Computed values

When NaTe (C2/m, No. 12) is calculated with HSE06, the average distance from the Te site to the atoms in its nearest-neighbour shell is 2.775 Å.